DFT results

CaInGa$_4$ (P6/mmm, No. 191)
functional: r2SCAN
bare plasma frequency ω$_{pl}$: 6.74 eV
√⟨v_F²⟩: 9.93 ×10⁵ m/s
figure of merit ρ$_{0λ}$: 11.6 ×10⁻¹⁶ Ω m²
plasma frequency along the direction where it is lowest: 4.97 eV
ω$_p$,max: 7.46 eV
ρ$_{0λ}$ along the best axis: 9.70 ×10⁻¹⁶ Ω m²

Y$_3$InO (C2/c, No. 15)
functional: r2SCAN
bare plasma frequency ω$_{pl}$: 2.27 eV
√⟨v_F²⟩: 3.45 ×10⁵ m/s
figure of merit ρ$_{0λ}$: 35.4 ×10⁻¹⁶ Ω m²
plasma frequency along the direction where it is lowest: 1.54 eV
ω$_p$,max: 3.04 eV
ρ$_{0λ}$ along the best axis: 21.5 ×10⁻¹⁶ Ω m²

HfNi$_2$B$_2$ (I4/mmm, No. 139)
functional: r2SCAN
bare plasma frequency ω$_{pl}$: 4.88 eV
√⟨v_F²⟩: 4.31 ×10⁵ m/s
figure of merit ρ$_{0λ}$: 10.3 ×10⁻¹⁶ Ω m²
plasma frequency along the direction where it is lowest: 3.81 eV
ω$_p$,max: 6.52 eV
ρ$_{0λ}$ along the best axis: 6.58 ×10⁻¹⁶ Ω m²

Er$_2$Mg$_2$Ru (I4/mmm, No. 139)
functional: r2SCAN
bare plasma frequency ω$_{pl}$: 4.63 eV
√⟨v_F²⟩: 6.44 ×10⁵ m/s
figure of merit ρ$_{0λ}$: 15.5 ×10⁻¹⁶ Ω m²
plasma frequency along the direction where it is lowest: 4.29 eV
ω$_p$,max: 5.25 eV
ρ$_{0λ}$ along the best axis: 11.6 ×10⁻¹⁶ Ω m²